First-principles data

Q: What does r²SCAN+U give for Zn₂MnTaO₆ in P1?
A: The largest spin moment within a sphere is 3.33 μB.

Task: estimate the HSE06+D3 result for stannite CuZn₂GaSe₄ in I4̄2m.
Answer: computed band gap 1.95 eV

Q: What does r²SCAN and r²SCAN+rVV10 give for TiOF₂ in C222₁?
A: The refractive indices for light polarised (along a) is 1.858, the refractive indices for light polarised (along b) is 1.803 and the refractive indices for light polarised (along c) is 2.089.

Task: estimate the DFT-r2SCAN result for CuMgInTe₃ in I4̄2d.
Answer: energy of formation -0.58 eV/atom